Computed values

| crystal | symmetry | method | result |
|---|---|---|---|
| Cu2ZnSiTe3S | Pc | GGA-PBEsol | cell volume 378.5 Å³; number of formula units Z 2; volume per atom 23.66 Å³ |
| PtPdSe4 | P21/c | rev-vdW-DF2 | cell volume (Z = 2) 267.2 Å³ |
| RhSbTe | P213 | r2SCAN+rVV10 | volume of the conventional unit cell (Z = 4) 265.6 Å³ |
| Lu5Ge3 | P63/mcm | PBE0 | volume of the conventional unit cell 370.7 Å³; number of formula units Z 2 |
| BiCuOS | P4/nmm | r2SCAN+rVV10 | cell volume 126.5 Å³; number of atoms in the cell 8 |
| Si3Ni2 | I4/mmm | DFT-LDA | unit-cell volume 115.8 Å³; number of atoms in the cell 10; volume per atom 11.58 Å³ |
| BaLa2Sc2Si2S | P4/mmm | r²SCAN | unit-cell volume 222.6 Å³; number of atoms in the cell 8; volume per atom 27.83 Å³ |
| ZrGaAl2 | P4/mmm | GGA-PBEsol | unit cell volume (Z = 1) 67.00 Å³ |